DFT results

Rh2PtNiAl4 in R-3m, no. 166, [1-100]–[0001] shear strain: +4.5%; MACE-MPA-0 (machine-learned potential); energy relative to the unstrained cell: 3.961 meV/atom; shear stress: 2.150 GPa
ordered Rb0.5Li0.5Br in Cmcm, no. 63; r2SCAN+rVV10; energy above hull: 1 meV/atom; cohesive energy: 3.22 eV/atom; density: 3.42 g/cm³
Ca2V(PO4)(P2O7) in P2_1/c, no. 14; r2SCAN+U; bulk over shear modulus: 1.83; longitudinal sound speed: 6.72 km/s; transverse sound speed: 3.78 km/s; mean sound speed: 4.21 km/s; Debye temperature: 551 K; minimum lattice thermal conductivity: 1.5 W/(m K)
LaMgSn2 in P4/mmm, no. 123; r2SCAN meta-GGA; colour CIELAB (L*): 82; colour CIELAB (a*): 1; colour CIELAB (b*): 3; colour CIELAB (C*): 3
Sr2AgZn3 in Fmmm; r2SCAN meta-GGA; permittivity at 633 nm (ε1): -13; permittivity at 633 nm (ε2): 8.1
Li3LuBr6 in C2, no. 5; r2SCAN meta-GGA; volume: 26.1 Å³/atom
Al7Cr3Te14 in P-3, no. 147; r2SCAN+rVV10 (remark: the magnetic order is undecided); largest atomic moment: 3.42 μB; magnetisation: 0.16 T; size of the spin polarisation at Fermi level: 100 %; lead of parallel spins over the best other order: 1 meV per magnetic atom
CePd6Cd in P4/mmm, no. 123; r2SCAN meta-GGA; reflectance (450 nm): 58 %; reflectance (550 nm): 51 %; reflectance (633 nm): 51 %; reflectance (650 nm): 52 %
HfPdFeGa in I-4m2, no. 119, [001]–[110] shear strain: +2.4%; DFT (PBEsol); density of states within about 0.4 eV of the Fermi level: 0.587 states/eV per atom; largest spin moment on one atom: 1.369 μB; energy relative to the unstrained cell: 2.016 meV/atom; shear stress: 1.820 GPa
RbZnUTe3 in P2_1/m, no. 11; r2SCAN+rVV10; mean Bader charge (Rb): 0.80 e; mean Bader charge (Zn): 0.55 e; mean Bader charge (U): 1.69 e; mean Bader charge (Te): -1.01 e
Ga2Te5(100) with a Hf(10-10) overlayer; r2SCAN+rVV10; shortest distance across: 2.76 Å; interface dipole: -1.14 eV
Rh2Pt in I4/mmm, no. 139, (110) surface plane, 9.5 Å thick film; DFT (PBEsol); work function: 5.40 eV
CaBi2HfO6 in R3, Cr on Hf's site; r2SCAN with HSE06 band edges (remark: further charges may be stable); transition level above valence band (+1/0): 1.46 eV; transition level below conduction band (+1/0): 2.83 eV; transition level above valence band (0/-1): 1.60 eV; transition level below conduction band (0/-1): 2.69 eV
titanite-type CaSi2O5 in C2/c, no. 15, at T = 300 K; r2SCAN meta-GGA; median free path (heat carriers): 33 nm; median speed (heat carriers): 4.9 km/s; median lifetime (heat carriers): 5.9 ps
BaCuCrF7 in Cc, no. 9; r2SCAN+U; energy above hull: 10 meV/atom; density: 4.93 g/cm³
MgV2O2F6 in C2, no. 5; r2SCAN+U shifted to the HSE06 gap; refractive index at 589 nm (along a): 1.57; refractive index at 589 nm (perpendicular to the ab plane): 1.90; refractive index at 589 nm (along b): 1.91
NaPb2IO6 in P2_1/c, no. 14, (100) surface plane, terminated by a half layer of Na over O, from the bulk band edges; HSE06 hybrid DFT; surface electron affinity: 1.24 eV
K5SiO4(OH) in C2/m, no. 12; HSE06 hybrid DFT; calculated band gap: 4.77 eV
CaAl2Br8 in C2/m, Na on Ca's site; the study of a defect (r2SCAN+rVV10, along one configuration coordinate); width of the defect's emission band at half its height, at 300 K: 0.61 eV; defect's Huang-Rhys factor: 50.5
Ti4ZnSnN2 in P-6m2, no. 187; r2SCAN meta-GGA; plasma frequency: 3.25 eV; rms Fermi velocity: 3.15 ×10⁵ m/s; resistivity times mean free path: 16.3 ×10⁻¹⁶ Ω m²; lowest plasma frequency: 1.95 eV; highest plasma frequency: 3.74 eV; resistivity times mean free path along best axis: 12.8 ×10⁻¹⁶ Ω m²
La2Rh3PtP4 in C222, no. 21; r2SCAN meta-GGA; density of states within about 0.4 eV of the Fermi level: 0.482 states/eV per atom
amorphous Ge0.44Se0.3Si0.26; r2SCAN+rVV10 (remark: a learned potential made the glass; this method failed its lab check; its conductivities tend to be low); Allen-Feldman thermal conductivity at 300 K: 0.256 W/(m K); thermal diffusivity at 300 K: 0.165 mm²/s
In2(CN2)3 in R-3c, no. 167, Mg at the In position, Δμ from equilibrium with the host's decomposition products; r2SCAN with HSE06 band edges (remark: further charges may be stable); formation energy with Fermi level at valence band top (charge 0): 1.92 eV; formation energy with Fermi level at valence band top (charge -1): 2.78 eV
ordered Ge0.5Si0.5S2 in I-4, no. 82, Ge on the Si site, defect formation energy minimized over growth conditions; r2SCAN with HSE06 band edges (remark: further charges may be stable); formation energy with Fermi level in mid gap: 0.02 eV